With r2SCAN, we obtain for ordered Ba0.5Sr0.5O (R-3m) a maximum directional lattice thermal conductivity at 300 K from the Boltzmann transport equation with r2SCAN of 4.00 W/(m·K).
With r²SCAN+rVV10, we obtain for pyrite-type CdS2 (temperature: 300) a maximum directional lattice thermal conductivity at 300 K from the Boltzmann transport equation with r2SCAN of 3.07 W/(m·K), an isotopically pure average lattice thermal conductivity at 300 K (r2SCAN, BTE) of 3.09 W/(m·K), a four-phonon scattering fraction for heat-carrying modes at 300 K from the Boltzmann transport equation with r2SCAN of 10.8 %, a phonon MFP at 50% of cumulative κL at 300 K from the Boltzmann transport equation with r2SCAN of 47.9 nm, a κph,a (300 K, r2SCAN BTE) of 3.07 W/(m·K) and a lattice thermal conductivity along the b axis at 300 K (BTE, r2SCAN) of 3.07 W/(m·K).
Calculations on GaAlTe2 (R3m) (temperature: 300) with r²SCAN+rVV10 yield a maximum directional lattice thermal conductivity at 300 K from the Boltzmann transport equation with r2SCAN of 18.87 W/(m·K), an isotopically pure average lattice thermal conductivity at 300 K (r2SCAN, BTE) of 13.87 W/(m·K), a four-phonon scattering fraction for heat-carrying modes at 300 K from the Boltzmann transport equation with r2SCAN of 10.9 %, a phonon MFP at 50% of cumulative κL at 300 K from the Boltzmann transport equation with r2SCAN of 103.9 nm, a κph,a (300 K, r2SCAN BTE) of 18.87 W/(m·K) and a lattice thermal conductivity along the b axis at 300 K (BTE, r2SCAN) of 18.87 W/(m·K).
With r2SCAN, we obtain for ordered Mg0.8Cd0.2Se (Cmc21) (temperature: 300) a maximum directional lattice thermal conductivity at 300 K from the Boltzmann transport equation with r2SCAN of 7.82 W/(m·K), an isotopically pure average lattice thermal conductivity at 300 K (r2SCAN, BTE) of 6.45 W/(m·K), a four-phonon scattering fraction for heat-carrying modes at 300 K from the Boltzmann transport equation with r2SCAN of 14.8 %, a phonon MFP at 50% of cumulative κL at 300 K from the Boltzmann transport equation with r2SCAN of 114.0 nm, a κph,a (300 K, r2SCAN BTE) of 4.89 W/(m·K) and a lattice thermal conductivity along the b axis at 300 K (BTE, r2SCAN) of 5.90 W/(m·K).
With r2SCAN, we obtain for aluminum oxide (Cmc21) (temperature: 300) a maximum directional lattice thermal conductivity at 300 K from the Boltzmann transport equation with r2SCAN of 36.61 W/(m·K), an isotopically pure average lattice thermal conductivity at 300 K (r2SCAN, BTE) of 31.29 W/(m·K), a four-phonon scattering fraction for heat-carrying modes at 300 K from the Boltzmann transport equation with r2SCAN of 13.0 %, a phonon MFP at 50% of cumulative κL at 300 K from the Boltzmann transport equation with r2SCAN of 74.4 nm, a κph,a (300 K, r2SCAN BTE) of 24.03 W/(m·K) and a lattice thermal conductivity along the b axis at 300 K (BTE, r2SCAN) of 33.08 W/(m·K). Experiment gives Al2O3 (corundum, R-3c) a thermal conductivity of 0.3 W/(cm K) (in the basal plane, 298 K).
Calculations on Ag2ZnSiTe4 (I-42m) with r²SCAN+rVV10 yield a maximum directional lattice thermal conductivity at 300 K from the Boltzmann transport equation with r2SCAN of 1.40 W/(m·K).
Calculations on Ba3Sn2O7 (I4/mmm) with r2SCAN yield a maximum directional lattice thermal conductivity at 300 K from the Boltzmann transport equation with r2SCAN of 6.25 W/(m·K).
With r2SCAN, we obtain for orthorhombic zinc silicon nitride (Pna21) (temperature: 300) a maximum directional lattice thermal conductivity at 300 K from the Boltzmann transport equation with r2SCAN of 59.60 W/(m·K), an isotopically pure average lattice thermal conductivity at 300 K (r2SCAN, BTE) of 57.40 W/(m·K), a four-phonon scattering fraction for heat-carrying modes at 300 K from the Boltzmann transport equation with r2SCAN of 3.8 %, a phonon MFP at 50% of cumulative κL at 300 K from the Boltzmann transport equation with r2SCAN of 733.4 nm, a κph,a (300 K, r2SCAN BTE) of 51.09 W/(m·K) and a lattice thermal conductivity along the b axis at 300 K (BTE, r2SCAN) of 55.83 W/(m·K).